Q: What does r²SCAN give for CaAgW2O8 in #2?
A: The second-order elastic constant C11 is 196 GPa, the second-order elastic constant C12 is 49.1 GPa, the second-order elastic constant C13 is 95.3 GPa, the second-order elastic constant C22 is 78.6 GPa, the second-order elastic constant C23 is 45.2 GPa and the second-order elastic constant C33 is 217 GPa.

Task: estimate the r2SCAN+U result for MnIn2HfO6 in #146.
Answer: second-order elastic constant C15 -0.7 GPa